Simulation summary

r²SCAN, harmonic, at constant volume gives TaGaAs (space group P4/nmm) a r²SCAN-calculated harmonic lattice heat capacity Cv at 298 K of 70.5 J/(mol K).

PBEsol+DMFT at 600 K with a fixed double counting gives Ti₉N (space group C2/m, #12) (double counting: fixed, bands: pbesol, kelvin: 600) a DMFT magnetic-ion character of the band-edge states (lesser of the two edge values, 0 if there is no gap or a broad band defines it) of 0.00 % and an electronic heat capacity coefficient by DMFT of 26 mJ/(mol K²).

PBEsol+DMFT gives TiAlGe (space group P-62m) a Sommerfeld coefficient of 9.429 mJ/(mol K²).

r²SCAN predicts that MgHfRhPt (space group F-43m) has an energy above the ground-state hull of 28 meV per atom, a cohesive energy of the solid of 5.76 eV/atom, a DOS at the Fermi level of 0.59 per eV per atom, a band value of the electronic specific heat coefficient of 5.60 mJ/(mol K²), a calculated density of 12.66 g cm⁻³ and a spin-orbit-corrected formation energy per atom of -0.954 eV/atom.